Formula & Symmetry & Theory & Remark & Total magnetization [μB per formula unit] \\
\hline
FeNiCu & P3m1 & PBEsol & another spin order may be lower & 3.04 \\
C11 Sc9 Ta2 Ti2 & #2 & r2SCAN & the magnetic order is undecided & 1.07 \\
Ce1 Ge1 Ir1 & #62 & r2SCAN & the magnetic order is undecided & 0.00 \\
tetragonal bilayer Ruddlesden–Popper La3Ni2O7 & - & r2SCAN & - & 3.0 \\
Al1 Co1 Ni1 & #156 & r2SCAN & another spin order may be lower & 2.32 \\
Ba1 Ca1 P2 Sr1 & #36 & r2SCAN+rVV10 & - & 0.00 \\
B3 Be1 C2 Tm2 & #26 & PBEsol & 4f moments left out & 0.00 \\
LaCoIn4 & Pmma & r2SCAN & - & 0.00 \\
Cd1 Gd1 Ge2 Ni1 & #22 & r2SCAN & another spin order may be lower & 7.07 \\
P2 Rb1 Sb1 Zn4 & #166 & r2SCAN & - & 0.00 \\
Mn3 Sn1 & #194 & PBE0 & in its own antiferromagnetic order & 0.00 \\
B2 Mn2 Rh1 & #65 & mBEEF & another spin order may be lower & 6.63 \\
Hf4 Mn1 Sb2 & #140 & r2SCAN & - & 0.00 \\
Ga1 La3 Te6 & #36 & r2SCAN & - & 0.00 \\
In1 O1 Sm3 & #221 & PBEsol & another spin order may be lower & 17.69 \\
La5In2Ge2 & Cmce & r2SCAN & - & 0.00 \\